AgCoF6 (space group P-1) by r²SCAN+U+rVV10 -> energy above hull (E_hull) 14 meV atom⁻¹, ρ 4.65 g/cm³
Fm-3m ZrN(100) on P-3m1 Cs2PtC2(11-20) by r²SCAN+rVV10 -> minimum interfacial distance 2.70 Å, potential step due to the interface dipole 0.90 eV
K4Ba3Bi7O21 (space group R3) by r²SCAN+rVV10 -> K0 126 GPa
(1 1 0)-oriented Mn2ScO5 surface (space group Cmcm) by r2SCAN meta-GGA -> surface ionization potential (IP) 4.71 eV
cubic elpasolite Cs2KInCl6 by r²SCAN+rVV10 -> n-type DOS effective mass 0.55 m₀, Nc at 300 K 1e+19 per cm³, energy offset of the second conduction band from the first 2.02 eV, mh 3.1 m₀, valence band DOS mass 10 m₀, valence band effective density of states Nv at 300 K 8.5e+20 per cm³
amorphous HfSiO4, Sr on Hf's site by HSE06 hybrid DFT (remark: this method missed its lab check; a learned potential made the glass) -> standard deviation over sites of the vertical charge transition level above the VBM, charge -1 to -2 0.27 eV
gallium(II) sulfide (GaS) (space group R-3m), Cl at the S position (Cl(S)), growth conditions giving the lowest defect formation energy by r²SCAN+rVV10 with HSE06 band edges -> ΔEf(q = +1) with the Fermi energy at the VBM -0.10 eV, ΔEf(q = 0) with the Fermi energy at the VBM 1.66 eV, ΔEf(q = -1) with the Fermi energy at the VBM 3.17 eV, ΔEf(q = -2) with the Fermi energy at the VBM 5.66 eV, ΔEf(q = -3) with the Fermi energy at the VBM 8.20 eV
YPt4Au (space group F-43m) by r2SCAN meta-GGA -> formation energy -0.78 eV atom⁻¹
Hf5Co4Zn (space group P4/mmm) by r2SCAN meta-GGA -> computed band gap 0.00 eV
MnCuAuZn (space group F-43m) by r2SCAN meta-GGA -> unscreened free-electron (Drude) plasma energy 7.71 eV, lowest volume plasmon energy Ep 12.57 eV, −ε1/ε2 at 633 nm 2.4, solar absorptance αs (opaque) 25 %, daylight transmittance of a 10 nm film 56 %, average interband contribution to Im(ε) in the 800–2500 nm range 19
RbMoO(PO4)Cl (space group P4/nmm) by r²SCAN+U -> effective mass of holes in the a–b plane 4.4 m₀
AuAlTe2 (space group Ibam), electron carriers by HSE06 + spin-orbit coupling -> maximum S²σ/τ at 300 K 2.0 ×10¹⁰ W/(m K² s), maximum S²σ/τ at 600 K 5.5 ×10¹⁰ W/(m K² s), maximum S²σ/τ at 900 K 14 ×10¹⁰ W/(m K² s)